Simulation summary

r2SCAN+rVV10 predicts that thallium strontium uranium sulfide (Tl₂SrUS₄) in P2/m, #10 has an energy separation to the next valence band of the same spin of 0.34 eV.